First-principles data

formula	symmetry	case	theory	remark	surface formation energy [J/m^2]
MgAuAg$_3$(001) slab	Cmcm	8.1 Å film	MS-PBEl	doubtful: it includes the strain energy of another functional's geometry	1.02
Fe$_2$CoAl(112) slab	Immm	Fe$_2$CoAl-terminated, with Fe$_2$CoAl beneath	r2SCAN	-	2.26
Ag$_4$ZnIn$_2$(001) slab	C2/m	14.6 Å film	r2SCAN+SOC	doubtful: it includes the strain energy of another functional's geometry	0.61
Cu$_2$As(101) slab	P4/nmm	Cu-terminated, with Cu and As beneath	r2SCAN	-	0.74
WMo6	R-3m	(20-25) surface	r2SCAN+D4	-	3.59
Sc$_4$HfCu$_5$(101) slab	P4/mmm	9.4 Å film	r2SCAN+SOC	doubtful: it includes the strain energy of another functional's geometry	1.85
K2VCl3F	Immm	(010) surface, 4.9 Å film	r2SCAN	not the ground state	0.28
ordered Mg$_{0.5}$Zn$_{0.5}$Se(110) slab	I$\bar{4}$2d	8.2 Å film	PBEsol	-	0.45
Ga(IO$_3$)$_3$(11$\bar{2}$0) slab	P6$_3$	terminated by a half-occupied layer of Ga, with O beneath	r2SCAN	-	0.66
MnNbO$_4$(100) slab	C2/m	O-terminated, with Nb beneath	r2SCAN+U	-	0.82
Ti$_3$IrRh$_2$(110) slab	P4/mmm	8.2 Å film	r2SCAN+D3(BJ)	-	2.60
La$_2$RuRh$_4$B$_4$(010) slab	Fmmm	-	r2SCAN	-	1.80
FeInO3	Pnma	(121) surface	r2SCAN	-	1.15
HfMo$_7$N$_{12}$(130) slab	Cm	-	PBEsol	-	2.08
CsRb4Br5	I4/mmm	(110) surface, 3.5 Å film	r2SCAN	-	0.12
ThRu$_2$Ge$_2$(103) slab	I4/mmm	-	r2SCAN	-	1.53
AgI(211) slab	Fm$\bar{3}$m	-	r2SCAN+rVV10	perhaps lowered by a distortion	0.30
Y17Bi6ScO36	P1	(110) surface	r2SCAN	-	1.00
X2-Lu$_2$SiO$_5$(10$\bar{1}$) slab	-	O-terminated, with O and Lu beneath	r2SCAN	-	1.15
BaTmCuFeO$_5$(101) slab	P4mm	-	r2SCAN+U	may be polar	1.44
Cs$_2$U$_2$O$_7$(001) slab	C2/m	Cs-terminated, with O beneath	r2SCAN	-	0.29
Cu$_8$Si(100) slab	I4/mmm	3.8 Å film	HSE12	doubtful: it includes the strain energy of another functional's geometry	1.49
C$_3$S$_2$(110) slab	Cmce	-	r2SCAN+rVV10	-	0.12
ordered Ba$_{1.5}$Ca$_{0.5}$Si(110) slab	Ibam	terminated by a half-occupied layer of Ba, with Ba beneath	r2SCAN	-	0.67
NbRh(110) slab	Pmma	5.1 Å film	HSE06	doubtful: it includes the strain energy of another functional's geometry	2.52
ScPt$_5$Si(112) slab	P4/mmm	-	r2SCAN	-	1.89
HfCo$_2$(11$\bar{2}$0) slab	P6$_3$/mmc	-	r2SCAN	-	2.49
ordered Ta$_{0.5}$Nb$_{0.5}$N(110) slab	Pm	-	r2SCAN	-	2.60
ordered Mn$_3$Ge$_{0.5}$Si$_{0.5}$(100) slab	P4/mmm	-	r2SCAN	-	1.88
Ba8HfTi7O24	I4mm	(100) surface	r2SCAN+rVV10	-	1.35
ordered GaSb$_{0.125}$As$_{0.875}$(100) slab	F$\bar{4}$3m	-	r2SCAN	-	0.88
CdSn4Te5	I4/m	(100) surface, 9.8 Å film	PBEsol	-	0.30